Calculated properties

| compound | space group | method | result |
|---|---|---|---|
| Ga₅FeHf | P4/mmm, #123 | r²SCAN | MFA critical temperature Tc 658 K; paramagnetic Curie–Weiss temperature -497 K; magnon energy bandwidth 264 meV |
| Na2Mn2(C2O4)3·2H2O | P21/c | r²SCAN+U+rVV10 | MFA critical temperature Tc 14 K; paramagnetic Curie–Weiss temperature -14 K; magnon energy bandwidth 1.2 meV; spin-wave velocity along the fastest direction 0.57 km/s; lowest spin-wave speed c_min 0.09 km/s |
| Rb2AgCrS4 | Fddd | r²SCAN+rVV10 | MFA critical temperature Tc 26 K; paramagnetic Curie–Weiss temperature 22 K |
| Y5RuIn4 | P4/mmm | r²SCAN | MFA critical temperature Tc 131 K; paramagnetic Curie–Weiss temperature 92 K; magnon energy bandwidth 566 meV |
| MnCsAs | P4/nmm, #129 | r²SCAN | MFA critical temperature Tc 987 K; paramagnetic Curie–Weiss temperature -1710 K; magnon energy bandwidth 110 meV; lowest spin-wave speed c_min 9.7 km/s |